Calculated properties

At the DFT-r2SCAN level, MgZn2-type ScFe2 shows a bulk modulus of 111 GPa.

According to DFT-r2SCAN, tetragonal YLuSb (space group P4/nmm) has a bulk modulus of 68 GPa.

According to DFT-r2SCAN, Cu3Au2 (space group C2/m) has a bulk modulus of 157 GPa.

At the DFT-r2SCAN level, tetragonal BaTe2 (space group I4/mcm) shows a bulk modulus of 31 GPa.

According to MACE-MPA-0 (machine-learned potential), BeAg2VSe4 (space group I-4) has a bulk modulus of 49 GPa.

At the r2SCAN+rVV10 level, rhombohedral ZrHTeI (space group R3m) shows a bulk modulus of 37 GPa.

According to DFT-r2SCAN, tetragonal Hf4MnZn3 (space group P4/mmm) has a bulk modulus of 135 GPa.

At the DFT-r2SCAN level, Y2TaReB8 (space group Pmc21) shows a bulk modulus of 226 GPa.

At the DFT-r2SCAN level, orthorhombic La2Ag3Ga (space group Pmm2) shows a bulk modulus of 61 GPa.

At the DFT-r2SCAN level, trigonal Ti2Fe4Al3 (space group P-3m1) shows a bulk modulus of 153 GPa.

According to DFT-r2SCAN, cubic V (space group Pm-3n) has a bulk modulus of 195 GPa. When V (Im-3m) is measured, the bulk modulus is 157 GPa (shock wave).

At the EAM (force field) level, rhombohedral Mg2PtCu3 (space group R-3m) (remark: doubtful: it relaxed to a cell whose proportions differ from the given one's by over 8%) shows a bulk modulus of 103 GPa.